DFT results

r²SCAN run on Ca3Hf3TaN8 in R-3m finished: N(E_F) including spin-orbit coupling = 0.23 per eV per atom, binding energy per atom relative to free atoms (SOC included) = 6.25 eV/atom
r²SCAN run on Y3SnCN in P-3m1 finished: N(E_F) including spin-orbit coupling = 0.33 per eV per atom
r²SCAN run on Ti3MoPt in Cmcm finished: N(E_F) including spin-orbit coupling = 0.62 per eV per atom
r²SCAN run on Sr2MnPt4Ge3 in P-4m2 finished: N(E_F) including spin-orbit coupling = 0.41 per eV per atom
r²SCAN run on Ta5Sb in Cmmm finished: N(E_F) including spin-orbit coupling = 0.73 per eV per atom
r²SCAN run on TaFeNiRu in Pmmm finished: N(E_F) including spin-orbit coupling = 0.47 per eV per atom, binding energy per atom relative to free atoms (SOC included) = 5.91 eV/atom
r2SCAN+rVV10 run on Y4As2PTe in P2/m finished: N(E_F) including spin-orbit coupling = 0.21 per eV per atom
r²SCAN run on TiRhPdPt in Pmmm finished: N(E_F) including spin-orbit coupling = 0.80 per eV per atom
r2SCAN+rVV10 run on Ba2PdPaS5 in Cmc21 finished: N(E_F) including spin-orbit coupling = 0.26 per eV per atom
r²SCAN run on Fe2AuAl in P4mm finished: N(E_F) including spin-orbit coupling = 0.38 per eV per atom
r²SCAN run on La8Rh3Ir2 in C2/m finished: N(E_F) including spin-orbit coupling = 0.70 per eV per atom, binding energy per atom relative to free atoms (SOC included) = 5.24 eV/atom
r²SCAN run on La2Au4SnGe3 in P-4m2 finished: N(E_F) including spin-orbit coupling = 0.37 per eV per atom